SrMg₂N₂ [P3̄m1], substitutional Te impurity at the N site (Te_N)
functional: a hydrogen-like model (on r²SCAN's band mass)
remark: a hydrogen-like estimate
ionisation energy of the Te donor (E_CBM − ED) from HSE06: 0.01 eV
HSE06 ionization energy of the deepest defect level, measured from the nearer band edge: 0.01 eV